Simulation summary

| formula | space group | case | functional | remark | result |
|---|---|---|---|---|---|
| 2H-AgAlO2(11-20)/hexagonal AlN(10-10) junction | - | - | r2SCAN+rVV10 | - | work of separation 2.45 J m⁻²; shortest interatomic distance across the interface 1.83 Å; interfacial dipole shift -0.678 eV |
| amorphous 86.4HfO2-8Sc2O3-5.7Ta2O5 (mol%) | - | - | r2SCAN+rVV10 | a learned potential made the glass; this method failed its lab check; its conductivities tend to be low | vibrational thermal conductivity at 100 K in the Allen–Feldman model 0.420 W m-1 K-1; vibrational thermal conductivity at 150 K in the Allen–Feldman model 0.584 W m-1 K-1; vibrational thermal conductivity at 200 K in the Allen–Feldman model 0.708 W m-1 K-1; vibrational thermal conductivity at 250 K in the Allen–Feldman model 0.800 W m-1 K-1; vibrational thermal conductivity at 400 K in the Allen–Feldman model 0.948 W m-1 K-1; vibrational thermal conductivity at 500 K in the Allen–Feldman model 0.995 W m-1 K-1 |
| MgZrN2 | Pnma | - | r²SCAN | - | energy above hull (E_hull) 41 meV atom⁻¹; crystal binding energy relative to isolated atoms 5.81 eV per atom; ρ 4.49 g/cm3 |
| MgHfRh2 | P4/mmm | - | r²SCAN | - | elastic constant C11 253 GPa; elastic constant C12 143 GPa; elastic constant C13 86.1 GPa; elastic constant C33 248 GPa; elastic constant C44 67.9 GPa; elastic constant C66 86.1 GPa |
| Li2B2Se5 | C2/c | - | r²SCAN | - | electron DOS effective mass 1.0 m₀; effective DOS Nc (T = 300 K) 2.6e+19 cm^-3; gap to the next-higher conduction band 0.34 eV; mh* 0.99 m₀; mh* (DOS) 1.1 m₀; effective density of states at the valence band edge at 300 K 2.8e+19 cm^-3 |
| IrBiO4 | C2/c | - | MS2 | - | electronic DOS in a window of about ±0.4 eV centered on the Fermi energy 0.553 states/eV per atom |
| BaCaPd | Pmma | - | r2SCAN+rVV10 | - | reflectance at 450 nm 45 %; reflectance at 550 nm 48 %; reflectance at 633 nm 50 %; reflectance at 650 nm 52 % |
| CuCo2(PO4)2 | P21/c | - | r2SCAN+U | - | bulk modulus B0 82 GPa |
| Cu2GaBS4 | I-4 | - | r²SCAN | - | occupation n_3p per S atom 4.6; VBM-referenced center of mass of the occupied S 3p partial DOS -4.51 eV |
| Cs2RbCd2Cl7 | I4/mmm | - | r2SCAN+rVV10 | - | mean Bader basin volume V_Bader of Cs 38.2 Å³; mean Bader basin volume V_Bader of Rb 28.8 Å³; mean Bader basin volume V_Bader of Cd 15.3 Å³; mean Bader basin volume V_Bader of Cl 31.8 Å³ |
| Ga4As3N | Pm-3m | - | LDA | - | computed band gap 0.00 eV |
| GaN | - | gallium-iron pair (Ga_i–Fe_Ga) | HSE06 | Fe_Ga–Ga_i(+1) has rearranged away from the named sites | binding energy Eb (Fe_Ga⁰ + Ga_i⁺ -> (Fe_Ga-Ga_i)⁺, positive means attraction) 3.41 eV |
| TlGaAl2Cl8 | P-3m1 | - | r2SCAN + SOC | - | SOC-corrected r2SCAN band gap 4.60 eV |
| Sc4OsCl4 | C2/c | - | r²SCAN | - | rms vibrational amplitude of scandium along a single axis at T = 0 K 0.046 Å; rms vibrational amplitude of osmium along a single axis at T = 0 K 0.028 Å; rms vibrational amplitude of chlorine along a single axis at T = 0 K 0.056 Å |
| Rh2O3(II) | - | chlorine replacing oxygen (Cl_O), site 8d at 0.15 0.11 0.39, in the growth that favours it most | r2SCAN with HSE06 band edges | further charges may be stable | formation energy at the VBM for charge state 0 3.65 eV |
| γ-MgAgSb | - | - | HSE06 + SOC | - | equilibrium electron-hole pair density of the undoped crystal at 300 K 6.1e+20 cm^-3; equilibrium electron-hole pair density of the undoped crystal at 600 K 6.3e+20 cm^-3; equilibrium electron-hole pair density of the undoped crystal at 900 K 6.6e+20 cm^-3 |
| Mg4PdIn | I4/mcm | - | r²SCAN | - | energy width ΔE of the hyperbolic window 0.00 eV; mean imaginary part of the interband dielectric function from 800 to 2500 nm 45 |
| Hg(AsF6)F | P2_1/c | - | r2SCAN+rVV10 | - | elastic constant C44 4.3 GPa; elastic constant C55 5.5 GPa; elastic constant C66 1.3 GPa; elastic constant C15 -1.2 GPa; elastic constant C25 -2.1 GPa; elastic constant C35 -5.4 GPa |
| HfGeO4 | I-4m2 | - | PBEsol | - | maximum zone-centre vibrational frequency of the computational cell 837.8 cm^-1 |
| V(BF4)F | C2/c | - | r2SCAN+U | - | ΘCW -8.7 K |
| Ra2H2Te | I4/mmm | at 300 K | r2SCAN+rVV10 | - | phononic part of the thermal conductivity for heat flow along the crystallographic a axis 3.0 W m-1 K-1; phonon thermal conductivity along b 3.0 W m-1 K-1; c-axis lattice thermal conductivity 1.8 W m-1 K-1 |
| trigonal AlPO4(10-10)/rhombohedral RbLuS2(10-14) junction | - | - | r2SCAN+rVV10 | - | shortest interatomic distance across the interface 2.08 Å |
| Nb2N3 | Pnma | (201) surface | r²SCAN | - | specific surface energy 1.89 J m⁻² |
| orthorhombic Sr2Si | Pnma | - | r²SCAN | - | shear modulus G 18.7 GPa; Young's modulus E 46.6 GPa; transverse contraction ratio 0.25; ρ 3.37 g/cm3; bulk modulus B 30.4 GPa; universal elastic anisotropy (AU) 0.24 |